According to r²SCAN, Ti3SnH2 (Ama2) has a formation energy of -0.47 eV atom⁻¹.

At the r2SCAN+rVV10 level, ThP2S6 (P42/m) (at 600 K) shows a third- to second-order force ratio F_3/F_2 in percent at classical thermal displacements of 22, a four-phonon scattering as a percentage of all scattering of heat-carrying phonons of 25 and a tunnelling contribution as a percentage of thermal conductivity of 15.

According to OFR2, the (001) surface of YCo4Sn6 (I-42m) (9.3 Å film) (remark: doubtful: it includes the strain energy of another functional's geometry) has a γ_surf of 1.12 J/m².

At the r2SCAN+rVV10 level, cubic iron(110) deposited on perovskite yttrium scandate (001) (remark: this method failed a lab check: work of separation) shows a work of separation per unit area of 1.95 J/m².

At the r²SCAN level, LaNpO2Te (Cmcm) shows a volume of 21.6 Å3/atom.

At the r2SCAN+rVV10 level, NaInGa2I4 (P2/m) shows a calculated smallest direct gap including spin–orbit coupling (SOC) of 1.17 eV.

According to r²SCAN, Zn(NO3)2 (R-3) has a density-of-states mass of conduction electrons of 7.3 m_0, an effective density of states in the conduction band at room temperature of 4.9e+20 cm^-3, an energy distance from the lowest conduction band to the next of 0.00 eV, a hole effective mass of 5.8 m_0, a hole DOS effective mass of 6.8 m_0 and an effective density of states in the valence band at room temperature of 4.5e+20 cm^-3.

According to vdW-DF, Rb2Mg2SbBi (P4mm) has a formation energy of -0.64 eV atom⁻¹.

At the r²SCAN level, CuGa (Pnma) shows a principal EFG component V_zz at the Cu site of -2.04 ×10²¹ V/m², an EFG asymmetry parameter η at the Cu site of 0.80, an absolute value of the nuclear quadrupole coupling constant of copper of 10.9 MHz, a highest nuclear quadrupole resonance frequency of copper of 5.98 MHz, a principal EFG component V_zz at the Ga site of -5.65 ×10²¹ V/m² and an EFG asymmetry parameter η at the Ga site of 0.26.

According to r²SCAN, Li2(OH)I (Pnma) has an energy above the hull (EAH) of 0.0 meV/atom, a cohesive energy per atom of 3.48 eV atom⁻¹, a mass density of 2.74 g/cm³ and a ΔE_f with SOC of -1.559 eV atom⁻¹.

According to HSE06+SOC, a HgZnTe (Hg content 43.75%)/Hg0.375Cd0.625Se0.625Te0.375 heterostructure, pseudomorphic on CdTe(001) has an E_c(Hg0.375Cd0.625Se0.625Te0.375) - E_c(Hg0.4375Zn0.5625Te) of -0.512 eV, an E_v(Hg0.4375Zn0.5625Te) - E_v(Hg0.375Cd0.625Se0.625Te0.375) of 0.300 eV, a calculated energy gap of Hg0.4375Zn0.5625Te of 0.604 eV and a calculated energy gap of Hg0.375Cd0.625Se0.625Te0.375 of 0.393 eV.

According to LDA, SrK2SiS3Se (P1) has a conduction-band effective mass of 0.31 m_0.